{"compound": "MnPtAl", "space_group": "P63/mmc", "method": "BEEF-vdW", "total spin moment per formula unit [μB]": 3.36}